DFT results

1. Ce7Ni3 in P63mc: r2SCAN Ce 5d partial density of states at the Fermi level per eV per Ce atom 0.71, Ce 4f partial density of states at the Fermi level per eV per Ce atom 1.74, Ni 3d partial density of states at the Fermi level per eV per Ni atom 0.26
2. CoAgSe4 in P2/m, monoclinic: r2SCAN volume 21 Å³ per atom
3. C12H12O6P2 in P21/c: r²SCAN+rVV10 conduction-band effective mass 4.90 m₀
4. Bi4P2Se3 in P-3m1, trigonal: r²SCAN+D3(BJ) volume 27 Å³ per atom
5. α-Al2O3, La at the Al position complexed with an Al vacancy (La(Al)–V(Al)): r2SCAN (remark: La_Al–v_Al(0) can rearrange into a lower defect; the host may rearrange around La_Al–v_Al(0); La_Al–v_Al can rearrange into a lower defect) transition level ε(0/−) measured from the VBM 1.25 eV
6. amorphous Ni83B17: r2SCAN (remark: a learned potential made the glass) harmonic heat capacity at 100 K 0.228 J/g·K, harmonic heat capacity at 150 K 0.320 J/g·K, harmonic heat capacity at 200 K 0.375 J/g·K, harmonic heat capacity at 250 K 0.409 J/g·K, harmonic heat capacity at 300 K 0.431 J/g·K, harmonic heat capacity at 400 K 0.456 J/g·K
7. CrInO4F in C2/m, monoclinic: r2SCAN ΔE_hull 0.0 meV per atom, crystal binding energy relative to isolated atoms 4.56 eV/atom, volumetric mass density 3.80 g/cm³
8. V3Si/O-terminated diamond(001) metal-semiconductor junction: r2SCAN interfacial energy γ -2.41 J m-2